{"compound": "ordered Sc₃GeSe₀.₅S₁.₅", "space_group": "C2/m", "method": "r2SCAN", "remark": "metallic, and in good metals electrons carry most of the heat", "Pugh's ductility index (B/G)": 1.47, "longitudinal wave speed cL [km s⁻¹]": 6.36, "transverse sound velocity [km s⁻¹]": 3.80, "vm [km s⁻¹]": 4.20, "Debye temperature TD [K]": 466, "glass limit of κ_lat [W m⁻¹ K⁻¹]": 1.1}
{"compound": "Pd₅Nb", "space_group": "Cmmm", "method": "r2SCAN", "electronic density of states at the Fermi level N(EF) [per eV per atom]": 0.56}
{"compound": "Y2GaSe", "space_group": "Cmcm", "method": "r2SCAN", "real permittivity ε′ at 633 nm": 0.47, "ε″(633 nm)": 10}
{"compound": "UPtNaS₃", "space_group": "Cmcm", "method": "r2SCAN", "hole effective mass along the c axis [m₀]": 1.7, "effective hole mass parallel to a [m₀]": 3.8, "hole eff. mass (b direction) [m₀]": 28}